Calculated properties

C18H20Li2O12 in P-1 | r²SCAN+rVV10 | calculated electronic band gap: 1.67 eV
BiMgCa, thin film exposing the (100) face, about 9 Å thick (on the ordered crystal's own axes) | HSE06 | calculated electronic band gap: 0.00 eV
Ag2BeGeTe4 in I-4 | r²SCAN+rVV10 | calculated electronic band gap: 0.57 eV
rhombohedral VZnN₂ in #166 | r²SCAN+D3(BJ)-ATM | calculated electronic band gap: 0.00 eV
Co₃FeSc₄, thin film exposing the (100) face, about 9 Å thick ({110} on the underlying cubic axes), with Ru for the outermost Co | HSE06 | calculated electronic band gap: 0.00 eV
NiAs-type LaI | HSE06 | calculated electronic band gap: 0.00 eV
rhombohedral CaTlSeI in #160 | HSE06 | calculated electronic band gap: 2.76 eV
trigonal Sc₃NS₂ in #164 | r2SCAN | calculated electronic band gap: 0.00 eV